{"formula": "Ca2N4NaTc", "sg": "Pmn21, #31", "xc": "DFT (r2SCAN)", "cell volume [Å³]": 257.1, "number of atoms in the cell": 16, "volume per atom [Å³]": 16.07}
{"formula": "Dy3InSe6", "sg": "Pnnm, #58", "xc": "DFT (r2SCAN)", "cell volume (Z = 4) [Å³]": 970.4}
{"formula": "MgCu2-type Pt2Y", "xc": "rev-vdW-DF2", "cell volume [Å³]": 449.6, "number of formula units Z": 8, "volume per atom [Å³]": 18.73}
{"formula": "Gd3Lu13O24", "sg": "C2, #5", "xc": "DFT (r2SCAN)", "cell volume [Å³]": 1138, "number of formula units Z": 2}
{"formula": "AuCuS", "sg": "Cmcm, #63", "xc": "hybrid DFT (HSE06)", "cell volume [Å³]": 257.3, "number of atoms in the cell": 12}
{"formula": "Al2Mg2Po5", "sg": "P-3m1, #164", "xc": "r²SCAN+rVV10", "cell volume (9 atoms) [Å³]": 293.7}
{"formula": "LiNb(AsO4)2", "sg": "C2/m", "xc": "r²SCAN+rVV10", "cell volume [Å³]": 297.6, "number of formula units Z": 2}
{"formula": "Cu3S2Sc3Se4", "sg": "Cm, #8", "xc": "DFT-PBEsol", "cell volume (Z = 2) [Å³]": 462.8}
{"formula": "CuGaHg2Te4", "sg": "I-4, #82", "xc": "MACE-MPA-0 (machine-learned potential)", "cell volume [Å³]": 521.6, "number of atoms in the cell": 16}
{"formula": "Ag5CuO2Te", "sg": "P4/mmm", "xc": "DFT-PBEsol", "cell volume (Z = 1) [Å³]": 170.6, "volume per atom [Å³]": 18.95}
{"formula": "La2NbO4", "sg": "I-4m2, #119", "xc": "DFT (r2SCAN)", "cell volume (140 atoms) [Å³]": 2351, "volume per atom [Å³]": 16.79}
{"formula": "CdMg2Pd3Zn2", "sg": "Immm, #71", "xc": "HISS", "cell volume [Å³]": 253.2, "number of formula units Z": 2, "volume per atom [Å³]": 15.82}
{"formula": "double perovskite IrLa2LiO6", "xc": "DFT (r2SCAN)", "cell volume (Z = 2) [Å³]": 246.6}
{"formula": "NbFe5Al4", "sg": "P4/mmm", "xc": "DFT (r2SCAN)", "cell volume (10 atoms) [Å³]": 128.7}
{"formula": "BBe2F2LiO3", "sg": "Ccc2, #37", "xc": "DFT (r2SCAN)", "cell volume (36 atoms) [Å³]": 459.0}
{"formula": "body-centered tetragonal NbO2", "sg": "I41/a, #88", "xc": "BEEF-vdW", "cell volume [Å³]": 1161, "number of formula units Z": 32}
{"formula": "Cs4Te4Zr", "sg": "P42/nmc, #137", "xc": "r²SCAN+rVV10", "cell volume (18 atoms) [Å³]": 914.9}
{"formula": "AgNiSr2", "sg": "P63/mmc, #194", "xc": "hybrid DFT (HSE06)", "cell volume (8 atoms) [Å³]": 268.9, "volume per atom [Å³]": 33.61}
{"formula": "PbS2", "sg": "I4/mcm", "xc": "DFT (r2SCAN)", "cell volume [Å³]": 285.6, "number of atoms in the cell": 12}
{"formula": "AsKMn", "sg": "P4/nmm, #129", "xc": "r²SCAN+rVV10", "cell volume (6 atoms) [Å³]": 145.2, "volume per atom [Å³]": 24.20}
{"formula": "AgCrTe2", "sg": "R3m, #160", "xc": "DFT-PBE", "cell volume (hexagonal axes, 12 atoms) [Å³]": 317.9}
{"formula": "CoGa2La5", "sg": "Pbam, #55", "xc": "DFT (r2SCAN)", "cell volume (16 atoms) [Å³]": 463.0}
{"formula": "K2PdBr4", "sg": "P4/mmm", "xc": "PET-MAD-S 1.6 (machine-learned potential)", "cell volume [Å³]": 237.6, "number of formula units Z": 1}
{"formula": "BiO6PuSr", "sg": "P-31c, #163", "xc": "DFT (r2SCAN)", "cell volume (Z = 2) [Å³]": 297.5}
{"formula": "B2CPd2Sr", "sg": "I4/mmm, #139", "xc": "DFT (r2SCAN)", "cell volume [Å³]": 161.0, "number of formula units Z": 2}
{"formula": "ordered Sn0.25Si0.25Ge0.5", "sg": "P-4m2, #115", "xc": "PW91", "cell volume (4 atoms) [Å³]": 105.0}
{"formula": "AuO2Y", "sg": "R-3m, #166", "xc": "HSEsol", "cell volume (hexagonal axes) [Å³]": 192.2, "number of formula units Z": 3}
{"formula": "La2O2Sb", "sg": "I4/mmm, #139", "xc": "MS1", "cell volume (10 atoms) [Å³]": 230.2}
{"formula": "PtTe5", "sg": "P2/m, #10", "xc": "SevenNet-l3i5 (machine-learned potential)", "cell volume (Z = 1) [Å³]": 178.4}
{"formula": "As2Se3", "sg": "R-3m, #166", "xc": "DFT (LDA)", "cell volume (hexagonal axes, 15 atoms) [Å³]": 326.9}
{"formula": "LuHf2N", "sg": "Cmmm", "xc": "DFT (r2SCAN)", "cell volume (Z = 2) [Å³]": 148.6, "volume per atom [Å³]": 18.57}
{"formula": "AgCl5Li4", "sg": "R-3m, #166", "xc": "DFT (r2SCAN)", "cell volume (hexagonal axes) [Å³]": 531.2, "number of formula units Z": 3}